Calculated properties

AlN2Sc (P3m1, no. 156) by SevenNet-0 (machine-learned potential) -> unit cell volume 50.11 Å³, number of atoms in the cell 4, volume per atom 12.53 Å³
Fe3O9ScSr2 (P-3m1, no. 164) by DFT-PBEsol -> unit cell volume 158.0 Å³, number of formula units Z 1, volume per atom 10.53 Å³
Al2GaInSe6 (R3, no. 146) by optB88-vdW -> volume of the conventional unit cell (hexagonal axes, 30 atoms) 692.0 Å³
CdPbTe2 (P4/mmm, no. 123) by BEEF-vdW -> unit cell volume 247.4 Å³, number of atoms in the cell 8
cobalt aluminide (CoAl) (P2_13, no. 198) by hybrid DFT (HSE06) -> volume of the unit cell 93.22 Å³, number of formula units Z 4, volume per atom 11.65 Å³
HfWN2 (P3m1) by r²SCAN+SOC -> unit-cell volume 52.38 Å³, number of formula units Z 1
F3Na (R-3m, no. 166) by hybrid DFT (HSE06) -> unit cell volume (hexagonal axes) 185.4 Å³, number of atoms in the cell 12, volume per atom 15.45 Å³
Cd3Hg2S8Zn3 (P3m1, no. 156) by DFT (LDA) -> conventional cell volume 358.8 Å³, number of atoms in the cell 16
ilmenite-type lithium tantalate (R-3, no. 148) by revTPSS -> volume of the unit cell (hexagonal axes, Z = 6) 338.0 Å³
B2Ru5TiV2 (P4/mbm, no. 127) by DFT (r2SCAN) -> unit cell volume 245.8 Å³, number of atoms in the cell 20, volume per atom 12.29 Å³
CuNi2PtRu4 (P4mm, no. 99) by DFT-PBEsol -> volume of the conventional unit cell 101.1 Å³, number of atoms in the cell 8
AlFe2V (Fm-3m, no. 225) by DFT (r2SCAN) -> unit cell volume (Z = 4) 181.1 Å³, volume per atom 11.32 Å³